{"compound": "ordered Ba1.5Ca0.5PbO3", "space_group": "P-3m1, trigonal", "method": "r2SCAN meta-GGA", "EFG tensor eigenvalue V_zz for Ca [×10²¹ V/m²]": -1.07, "(V_xx − V_yy)/V_zz at the Ca site": 0.00, "Ca NQCC (absolute value) [MHz]": 1.05, "frequency of the uppermost Ca NQR line [MHz]": 0.225, "EFG tensor eigenvalue V_zz for Pb [×10²¹ V/m²]": -46.5, "(V_xx − V_yy)/V_zz at the Pb site": 0.00}
{"compound": "ordered Cs0.5K1.5CdPb", "space_group": "Pm, monoclinic", "method": "r2SCAN meta-GGA", "EFG tensor eigenvalue V_zz for Cs [×10²¹ V/m²]": -4.51, "(V_xx − V_yy)/V_zz at the Cs site": 0.25, "Cs NQCC (absolute value) [MHz]": 0.374, "frequency of the uppermost Cs NQR line [MHz]": 0.080, "EFG tensor eigenvalue V_zz for Cd [×10²¹ V/m²]": -22.4, "(V_xx − V_yy)/V_zz at the Cd site": 0.20}
{"compound": "CoNiSn6", "space_group": "C2/m, monoclinic", "method": "r2SCAN meta-GGA", "EFG tensor eigenvalue V_zz for Co [×10²¹ V/m²]": 1.93, "(V_xx − V_yy)/V_zz at the Co site": 0.25, "Co NQCC (absolute value) [MHz]": 19.6, "frequency of the uppermost Co NQR line [MHz]": 4.17, "EFG tensor eigenvalue V_zz for Ni [×10²¹ V/m²]": 1.38, "(V_xx − V_yy)/V_zz at the Ni site": 0.10}
{"compound": "Cs8Au4HCl3", "space_group": "R-3m, rhombohedral", "method": "r2SCAN+rVV10", "EFG tensor eigenvalue V_zz for H [×10²¹ V/m²]": 0.00, "EFG tensor eigenvalue V_zz for Cl [×10²¹ V/m²]": -0.22, "(V_xx − V_yy)/V_zz at the Cl site": 0.75, "Cl NQCC (absolute value) [MHz]": 0.443, "frequency of the uppermost Cl NQR line [MHz]": 0.242}
{"compound": "Li2Mg2RhPdZn2", "space_group": "P-4m2, tetragonal", "method": "r2SCAN meta-GGA", "EFG tensor eigenvalue V_zz for Pd [×10²¹ V/m²]": 0.78, "(V_xx − V_yy)/V_zz at the Pd site": 0.00, "Pd NQCC (absolute value) [MHz]": 12.5, "frequency of the uppermost Pd NQR line [MHz]": 3.75, "EFG tensor eigenvalue V_zz for Zn [×10²¹ V/m²]": -1.81, "(V_xx − V_yy)/V_zz at the Zn site": 0.88}
{"compound": "Tl2SnS2", "space_group": "P2_1/c, monoclinic", "method": "r2SCAN+rVV10", "EFG tensor eigenvalue V_zz for Sn [×10²¹ V/m²]": -15.3, "(V_xx − V_yy)/V_zz at the Sn site": 0.08}
{"compound": "Ni2SbTe", "space_group": "Pbcm", "method": "r2SCAN meta-GGA", "EFG tensor eigenvalue V_zz for Sb [×10²¹ V/m²]": 9.99, "(V_xx − V_yy)/V_zz at the Sb site": 0.20, "Sb NQCC (absolute value) [MHz]": 131, "frequency of the uppermost Sb NQR line [MHz]": 39.0, "EFG tensor eigenvalue V_zz for Te [×10²¹ V/m²]": -1.52, "(V_xx − V_yy)/V_zz at the Te site": 0.23}
{"compound": "Zr5Ge2Si2", "space_group": "Cmce", "method": "r2SCAN meta-GGA", "EFG tensor eigenvalue V_zz for Ge [×10²¹ V/m²]": 7.38, "(V_xx − V_yy)/V_zz at the Ge site": 0.30, "Ge NQCC (absolute value) [MHz]": 35.0, "frequency of the uppermost Ge NQR line [MHz]": 5.79, "EFG tensor eigenvalue V_zz for Si [×10²¹ V/m²]": 2.48, "(V_xx − V_yy)/V_zz at the Si site": 0.15}